PBEsol run on URh2Si2 in P4/nmm finished: volume of the conventional unit cell = 158.9 Å³, number of formula units Z = 2
PBE run on ZnSnO3 in C2/m finished: unit cell volume = 255.8 Å³, number of atoms in the cell = 20, volume per atom = 12.79 Å³
r2SCAN+U run on SrCdFeGaO5 in P212121 finished: unit-cell volume (Z = 4) = 459.7 Å³, volume per atom = 12.77 Å³
r²SCAN run on Ni2Cu5Sn4Sb4 in Cm finished: unit cell volume (30 atoms) = 573.9 Å³
r²SCAN run on RbScSe2 in R3m finished: cell volume V (hexagonal axes) = 332.1 Å³, number of atoms in the cell = 12
r2SCAN+rVV10 run on AuInS2 in Iba2 finished: unit cell volume = 737.0 Å³, number of atoms in the cell = 32
GFN1-xTB (tight binding) run on ordered Si0.625Ge0.375 in Cm finished: unit cell volume (16 atoms) = 381.0 Å³
r²SCAN run on Mg6S5Te in R3 finished: unit cell volume (hexagonal axes, Z = 3) = 868.9 Å³